Computed values

At the GGA-PBE level, MgBrF₅ (No. 74) shows a calculated density of 2.66 g/cm³, a decomposition energy ΔEd (compound minus competing phases) of 38 meV/atom and an E_coh per atom of 3.24 eV/atom.